DFT results

Crystal, Theory, Remark, Result
"Si0.176B0.147C0.676:H glass (32 at.% H, 2.359 g/cc)", r2SCAN+rVV10, a learned potential made the glass; this method failed its lab check; its conductivities tend to be low, AF thermal conductivity at 600 K 1.34 W/(m K)
Sn-Ga-In-Zn-O glass (cation ratio Sn:Ga:In:Zn = 52:27:11:10), r2SCAN+rVV10, a learned potential made the glass; this method failed its lab check; its conductivities tend to be low, AF thermal conductivity at 100 K 0.441 W/(m K); AF thermal conductivity at 150 K 0.589 W/(m K); AF thermal conductivity at 200 K 0.691 W/(m K); AF thermal conductivity at 250 K 0.763 W/(m K); AF thermal conductivity at 400 K 0.877 W/(m K); AF thermal conductivity at 500 K 0.911 W/(m K)